Computed values

[r²SCAN+D3(BJ)] A15 Mo₃Sn (Pm3̄n, no. 223): cell volume V = 130.4 Å³, number of atoms in the cell = 8
[r²SCAN] rhombohedral LuGaF₆ (R3̄, no. 148): cell volume V (hexagonal axes, 24 atoms) = 348.0 Å³
[SevenNet-l3i5 (machine-learned potential)] rhombohedral Mg₃InAlO₆ (R3m, no. 160): cell volume V (hexagonal axes) = 390.1 Å³, number of formula units Z = 3
[r²SCAN+rVV10] monoclinic Ba₂Lu(BO₃)₂Cl (P2₁/m, no. 11): cell volume V (24 atoms) = 370.1 Å³, volume per atom = 15.42 Å³
[r²SCAN+rVV10] AgAsSe3 (P21): cell volume V (Z = 2) = 271.7 Å³, volume per atom = 27.17 Å³
[optB88-vdW] monoclinic ordered Cs₀.₅K₀.₅InO (Cm, no. 8): cell volume V (12 atoms) = 314.4 Å³, volume per atom = 26.20 Å³
[r²SCAN] monoclinic HfZrSn₂S₈ (C2/m, no. 12): cell volume V = 568.4 Å³, number of formula units Z = 2
[PBE] rhombohedral Al₆WO₁₂ (R3̄, no. 148): cell volume V (hexagonal axes, 57 atoms) = 531.5 Å³
[r²SCAN] monoclinic Sr₂GaSbP (P2₁/m, no. 11): cell volume V (Z = 2) = 304.3 Å³
[SevenNet-l3i5 (machine-learned potential)] hexagonal MnB₂ (P6/mmm, no. 191): cell volume V = 22.48 Å³, number of atoms in the cell = 3, volume per atom = 7.492 Å³
[r²SCAN] cubic Zn₃V₂O₈ (P4₃32, no. 212): cell volume V (52 atoms) = 576.2 Å³
[r²SCAN+rVV10] trigonal Bi₂SbSe₃ (P3̄m1, no. 164): cell volume V = 354.7 Å³, number of atoms in the cell = 12, volume per atom = 29.56 Å³
[r²SCAN] Ca4Ga3Si (Pmm2): cell volume V (8 atoms) = 204.4 Å³
[PBE] orthorhombic PdAuIn₈ (C222, no. 21): cell volume V (20 atoms) = 506.2 Å³
[Stillinger-Weber (force field)] trigonal Hg₃SSeTe (P3m1, no. 156): cell volume V = 172.4 Å³, number of atoms in the cell = 6
[r²SCAN] Zn3AsBr3 (Pm): cell volume V = 192.4 Å³, number of formula units Z = 1
[PBEsol] tetragonal YCuIn₅ (P4/mmm, no. 123): cell volume V (Z = 1) = 157.3 Å³
[HSE06] CsSn2GeSb3 (Pnma): cell volume V (28 atoms) = 1028 Å³
[PBEsol] monoclinic Ni₃In₂Sb₂ (C2/m, no. 12): cell volume V = 247.2 Å³, number of atoms in the cell = 14
[r²SCAN] rhombohedral InAu₂Sb (R3̄m, no. 166): cell volume V (hexagonal axes, 12 atoms) = 274.4 Å³, volume per atom = 22.87 Å³
[r²SCAN+rVV10] orthorhombic Tl₅V₂Cl₉ (F222, no. 22): cell volume V = 1737 Å³, number of atoms in the cell = 64, volume per atom = 27.14 Å³
[r²SCAN+rVV10] orthorhombic Tl₅AsSe₄Br₂ (Amm2, no. 38): cell volume V = 772.8 Å³, number of atoms in the cell = 24, volume per atom = 32.20 Å³
[PBE] orthorhombic Fe₃CoB₄ (Imm2, no. 44): cell volume V (Z = 2) = 127.8 Å³
[r²SCAN+U] monoclinic KVMoF₆ (Cm, no. 8): cell volume V (18 atoms) = 279.4 Å³, volume per atom = 15.52 Å³